Calculated properties

## MnNa₂F₅ [P2₁/c]
r2SCAN+U and HSE06 results
high-frequency dielectric constant ε∞: 2.03
lattice contribution to the static dielectric constant: 4.51
index of refraction (n): 1.42
refractive index anisotropy (Δn): 0.034
sub-gap reflectivity R: 0.031
electronic contribution to the polarizability: 6.26 Å³ per formula unit

## GaZnAgSe₃ [Cm]
r2SCAN and r2SCAN+rVV10 results
high-frequency dielectric constant ε∞: 7.48
lattice contribution to the static dielectric constant: 2.79
index of refraction (n): 2.74
refractive index anisotropy (Δn): 0.019
sub-gap reflectivity R: 0.216
electronic contribution to the polarizability: 23.3 Å³ per formula unit

## TiNbF6 [I4/mmm]
HSE results
high-frequency dielectric constant ε∞: 2.82
index of refraction (n): 1.68
refractive index anisotropy (Δn): 0.124
sub-gap reflectivity R: 0.064
electronic contribution to the polarizability: 12.0 Å³ per formula unit

## Be₄Ba₃Si₄B₄O₂₁ [Pc]
r²SCAN results
high-frequency dielectric constant ε∞: 2.99
lowest Γ-point optical vibrational wavenumber: 67 cm^-1
max. Gamma-point phonon frequency (incl. LO/TO splitting): 1218 cm^-1
average frequency of the IR-active modes: 143 cm^-1

## Zn2SiF8 [C2/m]
r²SCAN results
high-frequency dielectric constant ε∞: 2.25
lattice contribution to the static dielectric constant: 6.35
index of refraction (n): 1.50
refractive index anisotropy (Δn): 0.015
sub-gap reflectivity R: 0.040
electronic contribution to the polarizability: 8.30 Å³ per formula unit

## K₃CeP₂O₈ [P2₁/m]
HSE results
high-frequency dielectric constant ε∞: 2.67
index of refraction (n): 1.64
refractive index anisotropy (Δn): 0.043
sub-gap reflectivity R: 0.058
electronic contribution to the polarizability: 17.4 Å³ per formula unit

## NASICON-type RbTi₂P₃O₁₂
HSE results
high-frequency dielectric constant ε∞: 3.32
index of refraction (n): 1.82
refractive index anisotropy (Δn): 0.042
sub-gap reflectivity R: 0.085
electronic contribution to the polarizability: 24.7 Å³ per formula unit

## AuRbBr₃ [C2/m]
HSE results
high-frequency dielectric constant ε∞: 7.33
index of refraction (n): 2.71
refractive index anisotropy (Δn): 1.291
sub-gap reflectivity R: 0.212
electronic contribution to the polarizability: 26.3 Å³ per formula unit

## Sn₃WP₆O₂₄ [R3]
r²SCAN results
high-frequency dielectric constant ε∞: 2.94
lattice contribution to the static dielectric constant: 4.65
index of refraction (n): 1.72
refractive index anisotropy (Δn): 0.014
sub-gap reflectivity R: 0.069
electronic contribution to the polarizability: 44.0 Å³ per formula unit

## Ca6VO8 [I4/mmm]
PBEsol+U results
remark: has imaginary modes
high-frequency dielectric constant ε∞: 3.99
index of refraction (n): 2.00
refractive index anisotropy (Δn): 0.011
sub-gap reflectivity R: 0.111
electronic contribution to the polarizability: 24.3 Å³ per formula unit
maximum polar-mode LO frequency ωLO: 599 cm^-1

## α-Bi₂O₅Se [Aem2]
r²SCAN results
high-frequency dielectric constant ε∞: 4.78

## VAlCa₂O₅ [Cm]
r2SCAN+U and HSE06 results
high-frequency dielectric constant ε∞: 3.70
lattice contribution to the static dielectric constant: 10.0
index of refraction (n): 1.92
refractive index anisotropy (Δn): 0.198
sub-gap reflectivity R: 0.100
electronic contribution to the polarizability: 12.2 Å³ per formula unit

## uranium(IV) oxide phosphate (U₂O(PO₄)₂) [Cmce]
HSE results
high-frequency dielectric constant ε∞: 3.04
index of refraction (n): 1.74
refractive index anisotropy (Δn): 0.099
sub-gap reflectivity R: 0.073
electronic contribution to the polarizability: 19.8 Å³ per formula unit

## Gd₃Se₄O₁₂F [P6₃mc]
HSE results
high-frequency dielectric constant ε∞: 2.94
index of refraction (n): 1.72
refractive index anisotropy (Δn): 0.017
sub-gap reflectivity R: 0.069
electronic contribution to the polarizability: 30.8 Å³ per formula unit

## KTiO(AsO4) [Pna21]
r²SCAN results
high-frequency dielectric constant ε∞: 3.50

## Mn₃Na₂Cl₈ [R3̄m]
r2SCAN+U and HSE06 results
high-frequency dielectric constant ε∞: 2.76
lattice contribution to the static dielectric constant: 3.51
index of refraction (n): 1.66
refractive index anisotropy (Δn): 0.077
sub-gap reflectivity R: 0.062
electronic contribution to the polarizability: 27.8 Å³ per formula unit

## VBa₂S₃F₂ [Pnma]
HSE results
high-frequency dielectric constant ε∞: 4.25
index of refraction (n): 2.06
refractive index anisotropy (Δn): 0.139
sub-gap reflectivity R: 0.120
electronic contribution to the polarizability: 22.9 Å³ per formula unit

## GaSiAsTe [P3m1]
HSE results
high-frequency dielectric constant ε∞: 9.26
index of refraction (n): 3.04
refractive index anisotropy (Δn): 0.485
sub-gap reflectivity R: 0.255
electronic contribution to the polarizability: 18.4 Å³ per formula unit

## Nb₃Y₁₁O₂₄ [P1]
r²SCAN results
high-frequency dielectric constant ε∞: 4.27
lattice contribution to the static dielectric constant: 19.1
index of refraction (n): 2.07
refractive index anisotropy (Δn): 0.061
sub-gap reflectivity R: 0.121
electronic contribution to the polarizability: 63.3 Å³ per formula unit

## strontium phosphinate (Sr(H₂PO₂)₂) [C2/c]
HSE results
high-frequency dielectric constant ε∞: 2.59
index of refraction (n): 1.61
refractive index anisotropy (Δn): 0.017
sub-gap reflectivity R: 0.054
electronic contribution to the polarizability: 10.9 Å³ per formula unit

## ZnYF₅ [C2/c]
HSE results
high-frequency dielectric constant ε∞: 2.12
index of refraction (n): 1.46
refractive index anisotropy (Δn): 0.015
sub-gap reflectivity R: 0.035
electronic contribution to the polarizability: 6.60 Å³ per formula unit